Calculated properties

## Al3GaN3P (Pm, no. 6)
r²SCAN results
volume of the unit cell (Z = 1): 101.7 Å³